* Cr3Ir2PtZr6 [Cmmm]: PBEsol+DMFT Sommerfeld coefficient 41.42 mJ/(mol K²)